{"compound": "Sr2Pd3Ag4", "space_group": "Fmmm", "method": "DFT (PBEsol)", "lattice constant a [Å]": 5.400, "lattice constant b [Å]": 9.497, "lattice constant c [Å]": 13.83, "density [g/cm³]": 8.673, "mean distance to the nearest neighbour [Å]": 2.831}
{"compound": "Y-Mg-Au-Ga compound YMg₂Au₄Ga", "space_group": "R3̄m", "method": "r2SCAN meta-GGA", "field gradient Vzz (Ga) [×10²¹ V/m²]": 0.54, "field gradient's asymmetry (Ga)": 0.00, "quadrupole coupling size (Ga) [MHz]": 2.24, "highest NQR line (Ga) [MHz]": 1.12}
{"compound": "Ga4B6O15", "space_group": "R3", "method": "HSE06 hybrid DFT", "theoretical band gap [eV]": 6.62}
{"compound": "cubic SnTe(110)/cubic SrTiO₃(110)", "method": "r2SCAN+rVV10", "work of separation [J/m²]": 0.46, "shortest distance across [Å]": 2.21, "interface dipole [eV]": 0.53}